First-principles data

- PdSnAs2 [C2/m]: DFT-r2SCAN E_hull 62 meV/atom, cohesive energy (E_coh) 3.50 eV atom⁻¹, DOS at E_F 0.29 per eV per atom, bare linear specific-heat coefficient γ_b 2.76 mJ/(mol K²), density 7.49 g/cc, heat of formation with spin-orbit effects included -0.217 eV atom⁻¹
- LaCuZnGa2 [I-4m2, tetragonal]: DFT-r2SCAN E_hull 7 meV/atom, cohesive energy (E_coh) 3.53 eV atom⁻¹, DOS at E_F 0.36 per eV per atom, bare linear specific-heat coefficient γ_b 4.25 mJ/(mol K²), density 7.15 g/cc
- Sc2ZrCu4Ge4 [Immm, orthorhombic]: DFT-r2SCAN E_hull 0.0 meV/atom, cohesive energy (E_coh) 4.67 eV atom⁻¹, DOS at E_F 0.27 per eV per atom, bare linear specific-heat coefficient γ_b 6.9 mJ/(mol K²), density 6.99 g/cc
- Fe2Si [P-62m]: DFT-r2SCAN E_hull 14 meV/atom, cohesive energy (E_coh) 4.89 eV atom⁻¹, DOS at E_F 0.42 per eV per atom, bare linear specific-heat coefficient γ_b 2.97 mJ/(mol K²), density 6.71 g/cc [experiment: Fe2Si (phase not stated): density 7 g/cm³]